Compound	System	lab value	Functional	Unit-cell edge length c [Å]	Mass density [g/cm^3]	Average nearest-neighbor distance [Å]	Shortest center-to-vertex distance in the Sn coordination polyhedron [Å]	First-shell Sn bond distance (max.) [Å]	Mean strain normal to the load axis [%]
white tin (Sn)	ε_[100] = +0.5%, uniaxial	unstrained Sn (A5, I41/amd): density = 7.3 g/cm³ (298 K); unstrained Sn (white tin (tetragonal), I41/amd): a = 5.82, c = 3.16 Å	r²SCAN	3.202	7.136	3.043	3.043	3.202	-0.151